Calculated properties

## TaW2MoP4 in P-6m2, (11-20) surface, 8.1 Å film
HISS results
remark: doubtful: it includes the strain energy of another functional's geometry
surface formation energy: 2.89 J m-2

## (100) In3 Nb1 Rh4 surface in I4/mmm
r²SCAN results
surface formation energy: 1.65 J m-2

## (010) Al2 Se2 Sr1 Te2 surface in Cccm
r2SCAN+rVV10 results
surface formation energy: 0.39 J m-2

## (131) Pa1 Zr2 surface in Cmcm
r2SCAN+rVV10 results
surface formation energy: 1.93 J m-2

## Ti6Ru6AsP5 in P-62m, (11-22) surface
r2SCAN+rVV10 results
surface formation energy: 1.97 J m-2

## (011) Ba2 Ga1 La1 Se4 Te1 surface in Ima2
r²SCAN results
surface formation energy: 0.44 J m-2

## (103) Cu1 I2 O6 surface in P21/m, I-terminated, with IO3 (out of Cu2I2O6), 2 O, I, O (out of 3 O), Cu2IO3 (out of Cu2I2O6), 2 O, O and I beneath
r2SCAN+rVV10 results
surface formation energy: 0.60 J m-2

## (001) In3 Rh1 surface in P42/mnm, In-terminated, with RhIn beneath
r²SCAN results
surface formation energy: 1.00 J m-2

## (201) Ni2 Sc2 Sn1 surface in P4/mbm, Ni-terminated, with Sc beneath
r²SCAN results
surface formation energy: 1.34 J m-2

## (110) Ca1 Se4 Y2 surface in Imma, 5.8 Å thin film
PET-OMAD-S (machine-learned potential) results
surface formation energy: 0.41 J m-2

## ErNi4B in P6/mmm, (0001) surface, no spin
r²SCAN results
surface formation energy: 2.10 J m-2

## (100) Co3 Mo1 S8 Zn2 surface in P-43m, without spin polarization
r²SCAN results
remark: may be polar
surface formation energy: 0.93 J m-2

## Ba5P5I3 in C2/m, (001) surface, ending in I over Ba, P and P
r2SCAN+rVV10 results
surface formation energy: 0.42 J m-2

## (100) Al3 Sc7 surface in Immm
r²SCAN results
surface formation energy: 1.26 J m-2

## (130) Cd2 Se3 Zn1 surface in Imm2
r2SCAN+rVV10 results
surface formation energy: 0.60 J m-2

## Be2GeO4 in R-3, (0001) surface
r²SCAN results
surface formation energy: 1.41 J m-2

## Y4BiTe3 in I4/mmm, (100) surface, 12.2 Å film
GGA-PBEsol results
surface formation energy: 0.42 J m-2

## (101) Bi1 Ga2 Sb1 surface in I-42d
r2SCAN+rVV10 results
surface formation energy: 0.70 J m-2

## (010) ordered Sn0.75Si0.25O2 surface in Immm
r²SCAN results
surface formation energy: 1.30 J m-2

## (101) B1 Ba1 Bi1 S4 surface in P-1
r²SCAN results
surface formation energy: 0.21 J m-2

## (001) Al1 F7 Th1 surface in P212121
r²SCAN results
surface formation energy: 0.65 J m-2

## Ba3Si6O12N2 in Cm, (11-1) surface
r²SCAN results
remark: may be polar
surface formation energy: 0.97 J m-2

## (010) Hf6 In5 Sb1 surface in Cmmm, 6.6 Å thin film
PET-OMat-S (machine-learned potential) results
surface formation energy: 1.16 J m-2

## (100) Al2 Ca3 Cu2 Nd1 O10 surface in P21
r²SCAN results
surface formation energy: 1.39 J m-2